DFT results

Nd3Si2S8Br (space group C2/c), bromine vacancy migration, ion charge: -1, path: the easiest | HSE06 on a learned potential's paths | E_m: 1.56 eV
ordered Ga1.5Al0.5NAs (space group Pm) | HSE | average DOS within approximately ±0.2 eV of the Fermi level: 0.010 states/eV per atom
Y4Sb2PS (space group P2/m) | r²SCAN+rVV10 | DOS at the Fermi level (SOC included): 0.24 per eV per atom
Mn12Ge5 (space group R32) | r²SCAN | magnetic moment per atom: 0.82 Bohr magnetons per atom
ThIBr (space group P2_1/m) | r²SCAN+rVV10 | Th-site field-gradient asymmetry parameter: 0.03 | I-site field-gradient asymmetry parameter: 0.10
Zn2TeSe (space group I-42d) | r²SCAN+rVV10 | E_hull: 14 meV/atom | crystal binding energy relative to isolated atoms: 2.81 eV/atom | volumetric mass density: 5.57 g/cc | energy of formation including the spin-orbit interaction: -0.662 eV/atom
Cs2UAs2O9 (space group Pmmn) | r²SCAN | shortest As–O distance: 1.63 angstrom | shortest U–O distance: 1.79 angstrom | shortest Cs–O distance: 3.06 angstrom
In7AlAs8 (space group F-43m), holes | r²SCAN with spin–orbit coupling (remark: The undoped crystal's own electrons and holes change the coefficient by 10 μV/K or more up to 10¹⁸ per cm³ at 600 K and up to 10¹⁹ at 900 K, and the second set's often at heavier doping and lower temperature too. Those values, of which some even have their sign reversed, hang on the gap, and on giving electrons and holes the same relaxation time. r2SCAN usually makes a gap too narrow. HSE06 gives these bands a gap of 0.63 eV) | thermopower at 900 K for a doping level of 1e+18 cm⁻³: -98 uV/K | thermopower at 900 K for a doping level of 1e+19 cm⁻³: 316 uV/K | thermopower at 900 K for a doping level of 1e+20 cm⁻³: 256 uV/K | thermopower at 900 K for a doping level of 1e+21 cm⁻³: 106 uV/K
CrRu4Ga3 (space group I4/mmm) | r²SCAN | colour parameter L*: 76 | CIELAB red-green coordinate a*: 1 | CIELAB b*: 0.00 | CIELAB chroma C*: 1
TbAuGe(10-12) (space group P6_3mc), top layer Au, then Ge and 2 Tb | r²SCAN | vacuum work function: 3.70 eV
TiNb2 (space group P21/m), (100) surface | r²SCAN+rVV10 | vacuum work function: 3.59 eV
ScInS2 (space group P63/mmc) | r²SCAN (remark: without LO-TO splitting) | highest phonon wavenumber at q = 0 (without LO–TO splitting): 367 cm⁻¹
TlGdSeS (space group R3m) | HSE | calculated bandgap energy: 2.03 eV
W2CoPt (space group Pmm2) | HSE | calculated bandgap energy: 0.00 eV
chalcopyrite LiGaTe2 (space group I-42d) | r²SCAN+rVV10 | specific heat capacity at constant volume c_V (T = 298 K): 0.279 J/(g K)
NaAl2O2(PO4) (space group C2/c) | r²SCAN | magnitude of the Al quadrupole coupling constant: 5.96 MHz | highest nuclear quadrupole resonance frequency of aluminum: 1.73 MHz | principal EFG component V_zz at the P site: -0.22 ×10²¹ V/m² | P-site field-gradient asymmetry parameter: 0.30